Computed values

| crystal | space group | method | net moment [μB/formula unit] |
|---|---|---|---|
| CO<sub>2</sub>Zr<sub>2</sub> | R-3m | r2SCAN+rVV10 | 0.00 |